Task: estimate the r2SCAN result for TbMgCo4 (F-43m, cubic).
Answer: Tb site magnetic moment without 4f moments -0.26 μ_B, Mg site magnetic moment without 4f moments -0.10 μ_B and Co site magnetic moment without 4f moments 1.71 μ_B

Task: estimate the r2SCAN result for Pr2Fe17C3 (R-3m, rhombohedral).
Answer: Pr site magnetic moment without 4f moments -0.13 μ_B and C site magnetic moment without 4f moments -0.16 μ_B

Q: What does r2SCAN+U give for BaNd2Mn2O7 (I4/mmm, tetragonal)?
A: The Mn site magnetic moment without 4f moments is 3.47 μ_B.